DFT results

At the r2SCAN level, pyrochlore La2Ir2O7 (remark: the magnetic order is undecided) shows a magnetic moment of 0.00 Bohr magnetons per atom.